First-principles data

formula; space group; method; bulk modulus B [GPa]
YAB (YAl3(BO3)4); -; r2SCAN; 205
NaGdCl4; P-1, No. 2; r²SCAN+rVV10; 25